First-principles data

crystal	space group	system	experiment	theory	result
ordered In0.2Ga0.8Sb	I-4m2, tetragonal	-	In0.2Ga0.8Sb (alloy, F-43m): thermal conductivity 0.068 W/(cm K) (polycrystal, 300 K)	PBEsol	lowest q = 0 optical phonon frequency ν_opt (minus sign if imaginary) 36.27 cm⁻¹; orientation-averaged phonon thermal conductivity at room temperature 12.30 W/mK; phonon thermal conductivity κ_ph in the plane normal to c at room temperature 14.17 W/mK; κ_l,avg (300 K, no isotope scattering) 12.46 W/mK
Hf6PtAl2	P-62m, hexagonal	-	-	HSE06	lowest q = 0 optical phonon frequency ν_opt (minus sign if imaginary) 88.16 cm⁻¹
SrNbNO2	I4cm, tetragonal	+0.5% axial strain in the [110] direction	-	r2SCAN	lowest q = 0 optical phonon frequency ν_opt (minus sign if imaginary) 70.43 cm⁻¹
Na2CdSiSeTe3	Cm	-	-	SevenNet-l3i5 (machine-learned potential)	lowest q = 0 optical phonon frequency ν_opt (minus sign if imaginary) 43.08 cm⁻¹
Nb2Pd	Fmmm	+1% biaxial strain in the (100) plane, other dimensions held	-	PET-MAD-S 1.6 (machine-learned potential)	lowest q = 0 optical phonon frequency ν_opt (minus sign if imaginary) 69.04 cm⁻¹
PuPd3C	Pm-3m, cubic	-	-	LDA	lowest q = 0 optical phonon frequency ν_opt (minus sign if imaginary) -61.27 cm⁻¹
ZrAuCuSn	Pmmm, orthorhombic	-	-	PET-OMat-S (machine-learned potential)	lowest q = 0 optical phonon frequency ν_opt (minus sign if imaginary) 52.66 cm⁻¹
ordered ZnS0.5Te0.5	P3m1, trigonal	-1.2% isotropic strain within the (11-20) plane	-	PBEsol	lowest q = 0 optical phonon frequency ν_opt (minus sign if imaginary) 27.76 cm⁻¹
ZnHOF	R3m, rhombohedral	starting from the R3m structure	-	r2SCAN+D3(BJ)-ATM	lowest q = 0 optical phonon frequency ν_opt (minus sign if imaginary) 165.1 cm⁻¹; average high-frequency dielectric constant 2.582; isotropically averaged refractive index n(λ → ∞) 1.607; birefringence n_∥ − n_⊥ relative to the optic axis -0.064
Ga3AlN3Sb	R3m, rhombohedral	-	-	PET-OMat-S (machine-learned potential)	lowest q = 0 optical phonon frequency ν_opt (minus sign if imaginary) 39.64 cm⁻¹
Y2GeS	I-42d	on the lattice of In2GeS	-	r2SCAN	lowest q = 0 optical phonon frequency ν_opt (minus sign if imaginary) -35.65 cm⁻¹
strontium telluride	P63/mmc, hexagonal	P = 1.5 GPa	-	LDA	lowest q = 0 optical phonon frequency ν_opt (minus sign if imaginary) 89.00 cm⁻¹
Rh3CuNi4	P4/mmm, tetragonal	-	-	PBEsol	lowest q = 0 optical phonon frequency ν_opt (minus sign if imaginary) 81.70 cm⁻¹
Ni2CuAl	I4/mmm, tetragonal	-	-	MACE-MPA-0 (machine-learned potential)	lowest q = 0 optical phonon frequency ν_opt (minus sign if imaginary) 170.3 cm⁻¹
MoW3	Immm	+2% biaxial strain in the (010) plane	-	HSE06	lowest q = 0 optical phonon frequency ν_opt (minus sign if imaginary) 115.2 cm⁻¹
Hf2PtAl3	Cmmm, orthorhombic	-	-	PET-OMat-S (machine-learned potential)	lowest q = 0 optical phonon frequency ν_opt (minus sign if imaginary) 80.07 cm⁻¹